Computed values

We ran r²SCAN on the (10-11) Tl3Dy5 surface (space group No. 193) (outermost layer Dy, subsurface DyTl) and found that its directionally averaged tensile surface stress is 0.6 N/m.